| Formula | Symmetry | System | experimental value | Theory | Resistivity from phonons at 300 K (in the basal plane) [μΩ cm] | Resistivity from phonons at 300 K (along c) [μΩ cm] | Electron-phonon coupling constant λ | Electrons' mean free path at 300 K [nm] |
|---|---|---|---|---|---|---|---|---|
| titanium mononitride | - | +2.4% biaxial strain parallel to (111), zero out-of-plane strain | unstrained TiN (Fm-3m): resistivity = 21.7 μΩ cm (bulk); unstrained TiN (face-centred cubic, Fm-3m): resistivity = 25 μΩ cm (298 K) | r²SCAN | 22.64 | 21.51 | 0.894 | 2.912 |
| AlSc3 | I4/mmm, tetragonal | - | - | GGA-PBEsol | 61.27 | 39.21 | 0.388 | 3.209 |
| ZrVW | P4/nmm | - | - | r²SCAN | 41.72 | 83.35 | 1.128 | 2.154 |
| TiPt5P | P4/mmm | on the lattice of ScPt5P | - | r²SCAN | 64.56 | 112.4 | 0.476 | 3.030 |
| ZrHfCSb | P6_3mc, hexagonal | - | - | r²SCAN | 22.37 | 34.48 | 0.562 | 5.448 |
| AgCuAl2 | I4/mmm | on the lattice of AgCuZn2 | - | GGA-PBEsol | 8.147 | 7.530 | 0.399 | 11.35 |
| TaCuAl4 | P4/mmm | - | - | r²SCAN | 23.01 | 21.40 | 0.477 | 5.992 |
| Zn2Y | P-62m, hexagonal | - | - | r²SCAN | 74.56 | 60.24 | 0.926 | 2.449 |
| L11 PtPd | R-3m, rhombohedral | - | - | GGA-PBEsol | 8.173 | 8.850 | 0.391 | 6.921 |
| Ag4Mg2Ca | I4/mmm, tetragonal | - | - | r²SCAN | 8.537 | 8.794 | 0.277 | 15.60 |